1. Cu₆NbVTe₈ (space group P4̄2m), Nb-on-Cu antisite defect (Nb(Cu)), Wyckoff 2e, x = 0.5, y = 0, z = 0: r2SCAN+rVV10 with HSE06 band edges (remark: further charges may be stable) zero-phonon transition energy for electron capture by the q = +1 defect 0.81 eV, relaxation energy for electron capture in charge state +1 0.03 eV, peak emission energy Eem for electron capture at charge +1 (if radiative) 0.77 eV, luminescence band width at 300 K for capture of an electron by the defect with charge +1 0.10 eV